DFT results

Compound, Space group, System, Method, Maximum first-shell Sc–neighbour separation r_max [Å], ε⊥ (normal to the (010) plane) [%]
Sc3Hf2ZrRu3Ir3, Imm2, ε_biax = -0.75% in the (010) plane, r2SCAN, 2.812, 0.639